First-principles data

r²SCAN+rVV10 and HSE06 gives KCeSiS4 [P21] a maximum longitudinal piezoelectric stress coefficient of 0.91 C/m2, a largest longitudinal piezoelectric charge coefficient of 17.6 pC/N, a largest shear piezoelectric strain coefficient of 20.0 pC/N, an absolute value of the hydrostatic piezoelectric modulus dh of 13.4 pC/N, a piezoelectric voltage constant g33 maximized over crystal orientation of 129 mV m/N and a largest squared thickness coupling factor of 11.5 %. DFT (r2SCAN) gives Au₂MgO₁₆S₄ [Fdd2, No. 43] a maximum longitudinal piezoelectric stress coefficient of 0.13 C/m2, a largest longitudinal piezoelectric charge coefficient of 2.6 pC/N, a largest shear piezoelectric strain coefficient of 4.2 pC/N, an absolute value of the hydrostatic piezoelectric modulus dh of 0.2 pC/N, a piezoelectric voltage constant g33 maximized over crystal orientation of 44.8 mV m/N and a largest squared thickness coupling factor of 0.3 %. DFT (r2SCAN) gives CaClHO [P6₃mc, No. 186] a maximum longitudinal piezoelectric stress coefficient of 0.86 C/m2, a largest longitudinal piezoelectric charge coefficient of 22.9 pC/N, a largest shear piezoelectric strain coefficient of 21.8 pC/N, an absolute value of the hydrostatic piezoelectric modulus dh of 8.4 pC/N, a piezoelectric voltage constant g33 maximized over crystal orientation of 296 mV m/N and a largest squared thickness coupling factor of 19.3 %. DFT (r2SCAN) gives K₂O₉Si₃Ti [R3, No. 146] a maximum longitudinal piezoelectric stress coefficient of 0.57 C/m2, a largest longitudinal piezoelectric charge coefficient of 6.7 pC/N, a largest shear piezoelectric strain coefficient of 11.5 pC/N, a piezoelectric voltage constant g33 maximized over crystal orientation of 69.5 mV m/N, a largest squared thickness coupling factor of 3.2 % and a maximum thickness-shear electromechanical coupling coefficient k² of 4.6 %. DFT (r2SCAN) predicts that AgAlS₄Si [I-4, No. 82] has a maximum longitudinal piezoelectric stress coefficient of 0.23 C/m2, a largest longitudinal piezoelectric charge coefficient of 4.5 pC/N, a largest shear piezoelectric strain coefficient of 9.0 pC/N, an absolute value of the hydrostatic piezoelectric modulus dh of 0.0 pC/N, a piezoelectric voltage constant g33 maximized over crystal orientation of 67.6 mV m/N and a largest squared thickness coupling factor of 1.0 %. r²SCAN+rVV10 and r²SCAN gives CdMgSe₂ [P3m1, No. 156] a maximum longitudinal piezoelectric stress coefficient of 0.38 C/m2, a largest longitudinal piezoelectric charge coefficient of 8.9 pC/N, a largest shear piezoelectric strain coefficient of 13.2 pC/N, an absolute value of the hydrostatic piezoelectric modulus dh of 0.1 pC/N, a piezoelectric voltage constant g33 maximized over crystal orientation of 115 mV m/N and a largest squared thickness coupling factor of 2.4 %. DFT (r2SCAN) predicts that Ba3GeO5 [P-43m] has a maximum longitudinal piezoelectric stress coefficient of 1.09 C/m2, a largest longitudinal piezoelectric charge coefficient of 17.0 pC/N, a largest shear piezoelectric strain coefficient of 29.5 pC/N, an absolute value of the hydrostatic piezoelectric modulus dh of 0.0 pC/N, a piezoelectric voltage constant g33 maximized over crystal orientation of 101 mV m/N and a largest squared thickness coupling factor of 6.6 %. r²SCAN+U and HSE06 gives AlO₅Sr₂V [Ima2, No. 46] a maximum longitudinal piezoelectric stress coefficient of 0.48 C/m2, a largest longitudinal piezoelectric charge coefficient of 3.3 pC/N, a largest shear piezoelectric strain coefficient of 6.0 pC/N, an absolute value of the hydrostatic piezoelectric modulus dh of 2.0 pC/N, a piezoelectric voltage constant g33 maximized over crystal orientation of 32.6 mV m/N and a largest squared thickness coupling factor of 1.1 %. DFT (r2SCAN) predicts that GaInMgO₄ [R3m, No. 160] has a maximum longitudinal piezoelectric stress coefficient of 0.88 C/m2, a largest longitudinal piezoelectric charge coefficient of 5.6 pC/N, a largest shear piezoelectric strain coefficient of 7.2 pC/N, an absolute value of the hydrostatic piezoelectric modulus dh of 1.1 pC/N, a piezoelectric voltage constant g33 maximized over crystal orientation of 55.5 mV m/N and a largest squared thickness coupling factor of 3.1 %. DFT (r2SCAN) predicts that B₆O₁₂SZn₄ [I-43m, No. 217] has a maximum longitudinal piezoelectric stress coefficient of 0.07 C/m2, a largest longitudinal piezoelectric charge coefficient of 0.4 pC/N, a largest shear piezoelectric strain coefficient of 0.7 pC/N, an absolute value of the hydrostatic piezoelectric modulus dh of 0.0 pC/N, a piezoelectric voltage constant g33 maximized over crystal orientation of 5.8 mV m/N and a largest squared thickness coupling factor of 0.0 %. r²SCAN+rVV10 and r²SCAN gives ClInK₆Te₄ [P6₃mc, No. 186] a maximum longitudinal piezoelectric stress coefficient of 0.36 C/m2, a largest longitudinal piezoelectric charge coefficient of 27.7 pC/N, a largest shear piezoelectric strain coefficient of 25.3 pC/N, an absolute value of the hydrostatic piezoelectric modulus dh of 14.5 pC/N, a piezoelectric voltage constant g33 maximized over crystal orientation of 336 mV m/N and a largest squared thickness coupling factor of 9.2 %. r²SCAN+rVV10 and r²SCAN gives CdTe₂Zn [Cm, No. 8] a maximum longitudinal piezoelectric stress coefficient of 0.06 C/m2, a largest longitudinal piezoelectric charge coefficient of 1.5 pC/N, a largest shear piezoelectric strain coefficient of 3.3 pC/N, an absolute value of the hydrostatic piezoelectric modulus dh of 0.8 pC/N, a piezoelectric voltage constant g33 maximized over crystal orientation of 17.1 mV m/N and a largest squared thickness coupling factor of 0.1 %. r²SCAN+U and HSE06 predicts that FeLaO₆SnZn [Pc, No. 7] has a maximum longitudinal piezoelectric stress coefficient of 1.04 C/m2, a largest longitudinal piezoelectric charge coefficient of 11.0 pC/N, a largest shear piezoelectric strain coefficient of 27.1 pC/N, an absolute value of the hydrostatic piezoelectric modulus dh of 8.1 pC/N, a piezoelectric voltage constant g33 maximized over crystal orientation of 61.9 mV m/N and a largest squared thickness coupling factor of 3.1 %. DFT (r2SCAN) gives BiCu₃S₃ [P2₁2₁2₁, No. 19] a maximum longitudinal piezoelectric stress coefficient of 0.21 C/m2, a largest longitudinal piezoelectric charge coefficient of 6.2 pC/N, a largest shear piezoelectric strain coefficient of 17.6 pC/N, an absolute value of the hydrostatic piezoelectric modulus dh of 0.0 pC/N, a piezoelectric voltage constant g33 maximized over crystal orientation of 49.1 mV m/N and a largest squared thickness coupling factor of 0.5 %. DFT (r2SCAN) gives HgMgS₂ [P-4m2, No. 115] a maximum longitudinal piezoelectric stress coefficient of 0.53 C/m2, a largest longitudinal piezoelectric charge coefficient of 10.5 pC/N, a largest shear piezoelectric strain coefficient of 19.4 pC/N, an absolute value of the hydrostatic piezoelectric modulus dh of 0.0 pC/N, a piezoelectric voltage constant g33 maximized over crystal orientation of 90.3 mV m/N and a largest squared thickness coupling factor of 2.7 %. DFT (r2SCAN) predicts that Ca₂LaO₆Ta [Pc, No. 7] has a maximum longitudinal piezoelectric stress coefficient of 0.57 C/m2, a largest longitudinal piezoelectric charge coefficient of 6.5 pC/N, a largest shear piezoelectric strain coefficient of 9.7 pC/N, an absolute value of the hydrostatic piezoelectric modulus dh of 1.2 pC/N, a piezoelectric voltage constant g33 maximized over crystal orientation of 20.2 mV m/N and a largest squared thickness coupling factor of 0.5 %.